Within r2SCAN, the (010) surface of Rb2Pt3US6 [Fmmm] (ending in half a plane of Rb over Rb) is found to have a surface energy σ of 0.18 J/m2.
CaY₂Au [Cmcm] was studied in r2SCAN, where its EFG tensor eigenvalue V_zz for Ca equals -1.27 ×10²¹ V/m², its Ca quadrupolar asymmetry parameter η_Q equals 0.44, its unsigned quadrupole coupling constant (QCC) of Ca equals 1.25 MHz, its highest zero-field quadrupole resonance frequency of the Ca nuclei equals 0.263 MHz, its EFG tensor eigenvalue V_zz for Y equals 1.52 ×10²¹ V/m² and its Y quadrupolar asymmetry parameter η_Q equals 0.24.
C20H12N2O4Pb [P-1] was studied in r2SCAN+rVV10, where its ⟨q_Bader⟩(N) equals -1.32 e, its ⟨q_Bader⟩(H) equals 0.09 e, its ⟨q_Bader⟩(Pb) equals 1.41 e, its ⟨q_Bader⟩(C) equals 0.26 e and its ⟨q_Bader⟩(O) equals -1.26 e.
Within r2SCAN+U, SrCuZn₂F₈ [Cmmm] is found to have an energy above the hull (EAH) of 87 meV atom⁻¹ and a mass density of 4.50 g/cm3.